Q: What does r2SCAN+rVV10 give for TaCl₄ (space group #12)?
A: The chain binding energy is 137 meV/Å.